crystal  symmetry  theory  result
K2PdTeS  Imm2  r2SCAN+rVV10  hole mass (along a) 0.66 m_e; hole mass (along c) 1.6 m_e; hole mass (along b) 16 m_e
FrSbTeO6  Imma  r2SCAN meta-GGA  hole mass (along a) 1.6 m_e; hole mass (along c) 3.1 m_e; hole mass (along b) 6.1 m_e
NaMnInCl6  P42nm  r2SCAN+U+rVV10  hole mass (along c) 14 m_e
Er2(SeO3)3  P-1  r2SCAN meta-GGA  hole mass (at 16° from [1−10]) 1.9 m_e; hole mass (at 22° from a) 5.2 m_e; hole mass (at 13° from c) 7.7 m_e
CuIrS2  P2/m  r2SCAN meta-GGA  hole mass (at 16° from the normal to the bc plane) 1.1 m_e; hole mass (at 16° from c) 1.4 m_e; hole mass (along b) 1.9 m_e
Ca2PbSnTe4  P4/mmm  r2SCAN+rVV10  hole mass (in the ab plane) 0.082 m_e; hole mass (along c) 0.15 m_e
C9H8Br2O  P21/c  r2SCAN+rVV10  hole mass (along b) 1.7 m_e; hole mass (along a) 6.1 m_e
SmErCr2O8  F222  r2SCAN+U  hole mass (along a) 3.2 m_e; hole mass (along b) 9.3 m_e; hole mass (along c) 9.9 m_e
Cs3Y2BiSe6  C2/m  r2SCAN+rVV10  hole mass (at 2° from a) 0.96 m_e; hole mass (along b) 0.98 m_e; hole mass (at 2° from the normal to the ab plane) 7.8 m_e
Bi2CuSbS5  Cmc21  r2SCAN meta-GGA  hole mass (along a) 0.66 m_e; hole mass (along c) 1.4 m_e
CeHf2MoO8  Cmmm  r2SCAN+U  hole mass (along a) 5.7 m_e; hole mass (along b) 7.3 m_e; hole mass (along c) 29 m_e
Zn3FeCr8S16  R3m  r2SCAN meta-GGA  hole mass (in the ab plane) 4.2 m_e; hole mass (along c) 4.9 m_e
LaPtI  P-3m1  r2SCAN+rVV10  hole mass (in the ab plane) 2.4 m_e; hole mass (along c) 0.56 m_e
RhGeS  P21  r2SCAN meta-GGA  hole mass (at 10° from the normal to the bc plane) 0.34 m_e; hole mass (along b) 0.78 m_e; hole mass (at 10° from c) 1.1 m_e
Zn2In2O5  R3m  r2SCAN meta-GGA  hole mass (in the ab plane) 2.3 m_e; hole mass (along c) 17 m_e
Tl3BS4  C2  r2SCAN+rVV10  hole mass (at 15° from c) 0.76 m_e; hole mass (along b) 1.2 m_e; hole mass (at 15° from the normal to the bc plane) 2.4 m_e